Within r²SCAN+rVV10, AgInPo₄Zn₂ [I4̄2m] is found to have a net moment of 0.00 μB per formula unit.

Within r²SCAN+rVV10, Pt₃Se₂ [C2/m] is found to have a net moment of 0.00 μB per formula unit.

Within r²SCAN+rVV10, O₇Ti₂Tl₂ [Fd3̄m] is found to have a net moment of 0.00 μB per formula unit.

B₄BaPd₁₂ [Im3̄] was studied in r2SCAN, where its net moment equals 0.00 μB per formula unit.

Cu₃MnNi₄ [P4/mmm] was studied in r2SCAN (remark: another spin order may be lower), where its net moment equals 5.10 μB per formula unit.

Within r2SCAN, OSc₆Sn₂ [P3̄m1] (remark: the magnetic order is undecided) is found to have a net moment of 4.85 μB per formula unit.

GaTe₃Zr [R3̄] was studied in r²SCAN+rVV10, where its net moment equals 0.00 μB per formula unit.

Within r²SCAN+U+rVV10, F₁₂NiV₂ [P1̄] is found to have a net moment of 2.00 μB per formula unit.

strontium pyrotantalate [P2₁/c] was studied in r2SCAN, where its net moment equals 0.00 μB per formula unit.

Within r2SCAN, As₂CaO₈Th [I4̄] is found to have a net moment of 0.00 μB per formula unit.

Within r2SCAN, NaRuO2 [C2/m] (remark: the magnetic order is undecided) is found to have a net moment of 1.0 μB per formula unit.

Within r²SCAN+U, Cl₆In₂MnV [P1̄] is found to have a net moment of 8.0 μB per formula unit.